cubic perovskite caesium calcium fluoride (Pm-3m), substitutional Ba on the Cs site (Ba_Cs) / r2SCAN with HSE06 band edges (remark: further charges may be stable) / unpaired electrons (charge +1) 0.00 / unpaired electrons (charge 0) 1
RbIO4 (I41/a), Sr on Rb's site / r2SCAN with HSE06 band edges (remark: further charges may be stable) / unpaired electrons (charge +1) 0.00 / unpaired electrons (charge 0) 1
Li2OHI (Pnma), I self-interstitial (I_i) / r2SCAN with HSE06 band edges / unpaired electrons (charge +1) 0.00 / unpaired electrons (charge 0) 1 / unpaired electrons (charge -1) 0.00
LaYZn2As2O2 (P4mm), Zr on La's site / r2SCAN with HSE06 band edges / unpaired electrons (charge +1) 0.00 / unpaired electrons (charge 0) 1